DFT-LDA run on Fe5Si3 (P63/mcm, #193) (remark: other calculations of this phase find no net moment) finished: net magnetic moment = 7.71 μB per formula unit
r2SCAN+U run on Cs2VF4 (I4/mmm, #139) finished: net magnetic moment = 0.00 μB per formula unit
r2SCAN+D3(BJ) run on TaWV2S8 (P3m1, #156) (remark: another spin order may be lower) finished: net magnetic moment = 2.48 μB per formula unit
r2SCAN meta-GGA run on τ7-Fe2Al3Si3 finished: net magnetic moment = 0.00 μB per formula unit
r2SCAN meta-GGA run on Co2Ni4B (C2/m) (remark: the magnetic order is undecided) finished: net magnetic moment = 4.5 μB per formula unit
r2SCAN+U run on CoBrF (I212121, #24) finished: net magnetic moment = 0.00 μB per formula unit
HSE06 hybrid DFT run on Ag16ScAl7B8O32 (I-4, #82) finished: net magnetic moment = 0.00 μB per formula unit
r2SCAN meta-GGA run on LiY2Br3 (I4/mmm, #139) finished: net magnetic moment = 0.00 μB per formula unit
r2SCAN+U run on HgFeHF6 (P1) finished: net magnetic moment = 0.00 μB per formula unit
r2SCAN meta-GGA run on Cd2ZnO3 (Imm2) finished: net magnetic moment = 0.00 μB per formula unit
r2SCAN+rVV10 run on YMgAsSe (Pmmn, #59) finished: net magnetic moment = 0.00 μB per formula unit
r2SCAN meta-GGA run on Sr2Cu3Au (P6/mmm, #191) finished: net magnetic moment = 0.00 μB per formula unit
DFT (PBEsol) run on KRuTeO6 (P312, #149) (remark: not the ground state) finished: net magnetic moment = 2.72 μB per formula unit
r2SCAN meta-GGA run on Yb3Au4 (R-3, #148) finished: net magnetic moment = 0.00 μB per formula unit
DFT (PBE) run on BaSrRu2O6 (Imm2, #44) (remark: another spin order may be lower) finished: net magnetic moment = 3.76 μB per formula unit
r2SCAN meta-GGA run on CsCu2Se2 (Pmm2, #25) finished: net magnetic moment = 0.00 μB per formula unit